r2SCAN+SOC run on Fr2BeH4 (Pnma) finished: VB spin splitting = 0.00 meV, k-linear spin-splitting coefficient of the valence band = 0.00 eV Å, CB spin splitting = 0.00 meV, conduction-band spin-splitting constant α = 0.00 eV Å
r²SCAN run on LiGdPdSn (F-43m) finished: average electron effective mass = 0.59 m₀
HSE run on MgAl2SiN4 (I-42m), substitutional carbon impurity at the nitrogen site finished: E(+2/+1) - E_VBM = 0.34 eV, E_CBM - E(+2/+1) = 4.14 eV, E(+1/0) - E_VBM = 0.88 eV, E_CBM - E(+1/0) = 3.60 eV, E(0/−1) - E_VBM = 2.35 eV, E_CBM - E(0/−1) = 2.14 eV
HSE run on Sr2ScAs2 (Ibam) finished: largest magnitude of the magnetisation integrated over one Sc-centred atomic sphere = 0.48 μ_B
r2SCAN+rVV10 run on Ba2ScInS5 (Cmc2_1) finished: Ba-projected mean phonon frequency = 92 cm-1, Sc-projected mean phonon frequency = 198 cm-1, In-projected mean phonon frequency = 126 cm-1, S-projected mean phonon frequency = 220 cm-1
r²SCAN run on Cu2ZnSnS2Te2 (Fmm2), under an applied pressure of 4 GPa finished: lattice constant a = 7.913 Å, length of lattice vector b = 8.092 Å, unit cell dimension c = 11.33 Å, density = 5.771 g/cm³, average distance from each atom to its closest neighbor = 2.370 Å
r2SCAN+rVV10 run on KCd4As3 (R-3m) finished: optical dielectric constant (real part, 633 nm) = 8.6, ε_2 at 633 nm = 9.0
r²SCAN run on K3LaF7 (Cm) finished: density of states at the Fermi level = 0.15 per eV per atom